BEEF-vdW predicts that BeMgSi2As4 [I-42m, No. 121] has a V/N of 21.7 Å^3/atom.

r²SCAN gives NiMo2Si2 [C2/m] (+2% uniaxial strain along [001]) an electronic density of states near the Fermi level (within about 0.2 eV) of 0.434 states/eV per atom, a strain energy of 3.167 meV atom⁻¹ and a σ_uniaxial (tensile > 0) of 4.090 GPa.

r2SCAN+rVV10 gives ordered CsI0.375Br0.625 [R-3m, No. 166] a distance to the convex hull of 47 meV atom⁻¹, a cohesive energy of 3.04 eV atom⁻¹, a crystal density of 3.79 g/cc and a spin-orbit-corrected formation energy per atom of -1.910 eV atom⁻¹.

r²SCAN predicts that VNi2Ga on GaP(110) has an interfacial energy γ of 0.61 J/m².

r²SCAN predicts that MgPt2Zn6 [C2/m, No. 12] has a 400–700 nm absorption cross section per volume of a sphere in water in the small-particle limit of 16 μm²/μm³ and a 700–1350 nm absorption cross section per volume of a sphere in water in the small-particle limit of 3.9 μm²/μm³.

r²SCAN predicts that HfRu2Zn [P4/mmm, No. 123] has a magnetisation μ0M of 0.12 T and a P(EF) of -36 %.

r²SCAN gives Si13C [I-4m2, No. 119] (on the lattice of Ge13C) a computed minimum direct band gap of 0.278 eV.

r2SCAN+rVV10 predicts that RbMgBrCl2 [P4/mmm, No. 123] has an average volume of rubidium atoms by Bader partitioning of 27.4 Å³, an average volume of magnesium atoms by Bader partitioning of 5.6 Å³, an average volume of bromine atoms by Bader partitioning of 35.9 Å³ and an average volume of chlorine atoms by Bader partitioning of 31.2 Å³.

r²SCAN predicts that Li2BeSiO4 [Pc, No. 7] has an ω_max of 1068 1/cm, a frequency of the highest longitudinal optical (LO) mode at the Γ point of 1068 1/cm, a phonon band center of 528 1/cm, a Debye temperature from the mean lattice vibrational frequency of 1012 K, a largest frequency gap in the phonon band structure of 70 1/cm and a zero-point energy of 98.1 meV atom⁻¹.

TM predicts that Ta3Pd [Pm-3n, No. 223] has an electronic density of states near the Fermi level (within about 0.2 eV) of 1.079 states/eV per atom.

r²SCAN gives K3PuO4(OH)2·2H2O [P2_1/c, No. 14] a u_rms(O) along a at 298 K of 0.133 Å, a √⟨u_b²⟩ of O at 298 K of 0.142 Å, a 298 K rms displacement ⟨u_c²⟩^(1/2) of oxygen atoms of 0.129 Å, a u_rms(H) along a at 298 K of 0.170 Å, a √⟨u_b²⟩ of H at 298 K of 0.173 Å and a 298 K rms displacement ⟨u_c²⟩^(1/2) of hydrogen atoms of 0.176 Å.

PBEsol predicts that Y3Ta2N5O2 [I4/mmm, No. 139] has a me* of 0.11 m_0.

r2SCAN with HSE06 band edges predicts that Pm_Cu in wurtzite-stannite Cu2ZnGeS4 [Pmn2_1, No. 31] (in the growth that favours it most) (remark: further charges may be stable) has an E_f(q = +2, EF = E_VBM) of 1.76 eV, an E_f(q = +1, EF = E_VBM) of 2.80 eV and an E_f(q = 0, EF = E_VBM) of 3.65 eV.

r²SCAN gives LuAuGe [F-43m, No. 216] a G-modulus of 40 GPa and a modulus of elasticity of 105 GPa.

r2SCAN+rVV10 predicts that Cd2GaAlSb2Te2 [Pm] has a magnetic moment of 0.00 μB per atom.

r2SCAN+rVV10 predicts that the (100) surface plane of Cs2MgGeTe4 [C2/c, No. 15] has a surface energy per unit area of 0.30 J/m².

PET-MAD-S 1.6 (machine-learned potential) predicts that TiAgAl3 [P3m1, No. 156] (at 10 GPa) has a V/N of 16.4 Å^3/atom.

r²SCAN gives Ca3PdAl3Si2 [P-62m] a per-atom electron population of the occupied Pd(4d) states of 9.4, an occupied Pd 4d band center relative to the Fermi level of -3.29 eV, a per-atom electron population of the occupied Al(3p) states of 2.4, an occupied Al 3p band center relative to the Fermi level of -2.82 eV, a per-atom electron population of the occupied Si(3p) states of 3.6 and an occupied Si 3p band center relative to the Fermi level of -2.06 eV.

r²SCAN gives TiFeAl5 [P4/mmm] an electronic density of states at the Fermi level N(EF) of 0.42 per eV per atom.

r2SCAN+SOC gives p-type transport in Pr2O2S [P-3m1, No. 164] a Seebeck coefficient (1e+18 cm⁻³ doping, 600 K) of 683 μV/K, a Seebeck coefficient (1e+19 cm⁻³ doping, 600 K) of 485 μV/K, a Seebeck coefficient (1e+20 cm⁻³ doping, 600 K) of 293 μV/K and a Seebeck coefficient (1e+21 cm⁻³ doping, 600 K) of 125 μV/K.

r2SCAN+SOC gives n-type conduction in Ca2MgAl2Si3O12 [P1, No. 1] a Seebeck coefficient (1e+18 cm⁻³ doping, 300 K) of -392 μV/K, a Seebeck coefficient (1e+19 cm⁻³ doping, 300 K) of -203 μV/K and a Seebeck coefficient (1e+20 cm⁻³ doping, 300 K) of -63 μV/K.

r2SCAN with HSE06 band edges predicts that Tb on Cd's site in TlCd(NO2)3 [R3] (remark: further charges may be stable) has a number of unpaired electrons outside 4f shells in charge state +1 of 0.00 and a number of unpaired electrons outside 4f shells in charge state 0 of 1.

r²SCAN gives La3Pd2Pt2Ge4 [Immm, No. 71] a colour parameter L* of 68, an a* of 3, a b* of 0.00 and a C*ab of 3.

r²SCAN gives Pt2HfGa [Fm-3m, No. 225] a Pt–Ga nearest-neighbor distance of 2.78 Å and a Pt–Hf nearest-neighbor distance of 2.78 Å.

r²SCAN predicts that MgPt7In2P2 [I4/mmm, No. 139] has a ρ × λ (worst axis) of 30.0 ×10⁻¹⁶ Ω m².

r²SCAN predicts that Zr2GaP [Cmcm] has an interband contribution to ε2 at 3 eV of 12 and an interband contribution to ε2 at 5 eV of 11.

r2SCAN+SOC predicts that p-type transport in Cu6SnWS8 [F-43m, No. 216] (remark: The undoped crystal's own electrons and holes change the coefficient by 10 μV/K or more up to 10¹⁸ per cm³ at 600 K and up to 10¹⁹ at 900 K, and the second set's often at heavier doping and lower temperature too. Those values hang on the gap, and on giving electrons and holes the same relaxation time. r2SCAN usually makes a gap too narrow. HSE06 gives these bands a gap of 1.60 eV) has a Seebeck coefficient (1e+18 cm⁻³ doping, 300 K) of 623 μV/K, a Seebeck coefficient (1e+19 cm⁻³ doping, 300 K) of 426 μV/K, a Seebeck coefficient (1e+20 cm⁻³ doping, 300 K) of 240 μV/K and a Seebeck coefficient (1e+21 cm⁻³ doping, 300 K) of 86 μV/K.

r2SCAN+rVV10 with HSE06 band edges predicts that F on Te's site in CuMgInTe3 [Cm] (site 2a at 0.84 0 0.6, in the growth that favours it most) has an E_form (EF at midgap) of 1.98 eV.

r2SCAN+rVV10 predicts that melt-quenched amorphous carbon-hydrogen (51 at.% C and 49 at.% H, 1.536 g/cc) (remark: a learned potential made the glass) has a harmonic specific heat at 500 K of 1.87 J/g·K and a harmonic specific heat at 600 K of 2.14 J/g·K.

r2SCAN with HSE06 band edges gives Ti_Nb in Mg2NbN3 [C2/c, No. 15] (remark: further charges may be stable) a charge-state transition level (0/-) under the CBM of 2.25 eV.

r²SCAN predicts that the (012) surface plane of NbAl2 [Pnma, No. 62] has a vacuum work function of 4.25 eV.

r2SCAN+SOC predicts that n-type conduction in stillwellite-type LaSiBO5 [P3_1, No. 144] (remark: The electrons are so heavy that they may hop rather than move in bands, which the calculation assumes) has a Seebeck coefficient (1e+18 cm⁻³ doping, 900 K) of -942 μV/K, a Seebeck coefficient (1e+19 cm⁻³ doping, 900 K) of -743 μV/K, a Seebeck coefficient (1e+20 cm⁻³ doping, 900 K) of -545 μV/K and a Seebeck coefficient (1e+21 cm⁻³ doping, 900 K) of -346 μV/K.